We ran r²SCAN+rVV10 on SiSe₂ (I4̄2d, no. 122) and found that its net magnetization is 0.0 μ_B/atom.
When KTa(BO₃)₂ (R3̄, no. 148) is calculated with r²SCAN+rVV10, the V/N is 12 Å3/atom.